Calculated properties

When β-V₂H (C2/m) is calculated with GGA-PBE, the unit cell volume is 57.86 Å³ and the number of formula units Z is 2. We ran GGA-PBEsol on ZnBa₂CuO₄ (P4/mmm) and found that its unit cell volume (8 atoms) is 136.5 Å³ and its volume per atom is 17.06 Å³.